First-principles data

HSE06 with spin-orbit coupling where it matters, at 300 K predicts that CaBePF (P4/nmm) has a density-of-states mass of the holes in HSE06 of 2.24 mₑ. HSE06 with spin-orbit coupling where it matters, at 300 K gives lanthanum copper oxytelluride (LaCuOTe) (#129) a density-of-states mass of the holes in HSE06 of 0.54 mₑ.